First-principles data

| Crystal | Symmetry | Method | Result |
|---|---|---|---|
| Ag-Au compound Ag₂Au | C2/m | r2SCAN | electronic density of states N(E_F) with SO coupling 0.27 per eV per atom |
| Hf-Pd-Ag compound Hf₃Pd₁₂Ag | P4/mmm | r2SCAN | electronic density of states N(E_F) with SO coupling 0.29 per eV per atom |
| tantalum palladium aluminum carbide (Ta₃PdAl₂C) | Fd3̄m | r2SCAN | electronic density of states N(E_F) with SO coupling 0.32 per eV per atom |
| Tl2NiPt3Se6 | P-3m1 | r2SCAN | electronic density of states N(E_F) with SO coupling 0.008 per eV per atom |
| Pt-Cu-Zn compound PtCu₁₄Zn | Amm2 | r2SCAN | electronic density of states N(E_F) with SO coupling 0.25 per eV per atom; cohesive energy with SOC 3.88 eV per atom |
| Ba-Au-Zn-Sn compound Ba₂Au₄ZnSn₃ | P4̄m2 | r2SCAN | electronic density of states N(E_F) with SO coupling 0.41 per eV per atom |
| SrIr2Al9 | P6/mmm | r2SCAN | electronic density of states N(E_F) with SO coupling 0.12 per eV per atom |
| yttrium platinum germanide (Y₂Pt₉Ge) | P4/mmm | r2SCAN | electronic density of states N(E_F) with SO coupling 0.58 per eV per atom |